First-principles data

r²SCAN run on CaLaRh2N2 (space group P-4m2, no. 115) finished: Vzz(Ca) = -0.14 ×10²¹ V/m², asymmetry parameter of the electric field gradient at Ca = 0.00, magnitude of e²qQ/h at the Ca site = 0.138 MHz, maximum calcium nuclear quadrupole resonance (NQR) frequency = 0.030 MHz, Vzz(La) = -5.98 ×10²¹ V/m², asymmetry parameter of the electric field gradient at La = 0.00
PBEsol run on SrPbHf2O6 (space group Imm2, no. 44), ε = +2% along [001], all other strain components zero finished: elastic strain energy = 4.822 meV per atom, uniaxial stress (tension positive) = 5.463 GPa
r²SCAN run on Ta2NbIn (space group P4/mmm, no. 123) finished: density of states at the Fermi level with spin-orbit coupling = 0.46 per eV per atom
r²SCAN run on PdHf3S6 (space group R-3, no. 148) finished: C15 = 6.5 GPa
r²SCAN run on osmium digermanide (space group C2/m, no. 12) finished: net transport spin polarization along the majority-spin direction = 0.00 %, lowest plasma frequency ωp along any direction = 0.47 eV, ωp (maximum over directions) = 1.06 eV, bulk resistivity times mean free path, ρ0λ = 185.0 10⁻¹⁶ Ω m², ρ0λ along the optimal transport axis = 106.0 10⁻¹⁶ Ω m², resistivity–mean free path product along the least favorable axis = 424.7 10⁻¹⁶ Ω m²
r2SCAN+D3(BJ) run on scandium iodide (space group R-3, no. 148), biaxially strained by +3% in the (0001) plane finished: lattice parameter along the a axis = 7.405 Å, c-axis length = 20.30 Å, crystallographic density Dx = 4.398 g/cc, mean NN distance = 2.900 Å, smallest first-neighbour distance of iodine = 2.900 Å, longest I–neighbour distance in the first coordination sphere = 2.902 Å; vs lab value: unstrained ScI3 (BiI3 type, R-3): a = 7.149, c = 20.401 Å; unstrained ScI3 (R-3): density 4.7 g/cm³
r²SCAN run on LaRuPtGe2 (space group P4/nmm) finished: Bader volume averaged over La sites = 20.8 Å³, Bader volume averaged over Ru sites = 19.3 Å³, Bader volume averaged over Pt sites = 23.6 Å³, Bader volume averaged over Ge sites = 15.7 Å³
DD-RSH-CAM run on Rb2MgSiSe4 (space group I-42m, no. 121) finished: calculated min. direct gap = 4.649 eV
PBE0 run on Sb5O7I (space group P21/c) finished: calculated minimum direct band gap = 4.43 eV; vs lab value: optical gap 3.3 eV (2MC, single crystal, 298 K, optical absorption edge)
r²SCAN run on CsTe2O6 (space group R-3m, no. 166) finished: crystallographic density Dx = 5.66 g/cc, E_compound − E_competing phases = -98 meV per atom, cohesive energy per atom = 3.76 eV per atom
r2SCAN+rVV10 run on C16H26Cu2N4O12 (space group P-1, no. 2), (0 1 0)-oriented surface, terminated by H (out of H2O), with half a plane of H, C, HO (out of H2O) and H beneath finished: offset of the empty surface band minimum below the bulk CBM = 0.14 eV, mean of the two principal surface stresses (tension positive) = 0.0 N/m
r2SCAN+rVV10 run on C20H18OS (space group P21, no. 4) finished: Vzz(O) = -16.4 ×10²¹ V/m², asymmetry parameter of the electric field gradient at O = 0.15, magnitude of e²qQ/h at the O site = 10.2 MHz, maximum oxygen nuclear quadrupole resonance (NQR) frequency = 3.04 MHz, Vzz(S) = 15.6 ×10²¹ V/m², asymmetry parameter of the electric field gradient at S = 0.38